Calculated properties

compound; space group; theory; energy relative to the ordered Fmm2 structure [meV per atom]
ordered In0.75Al0.25P0.5Sb0.5; Amm2, No. 38; PBEsol; 2.272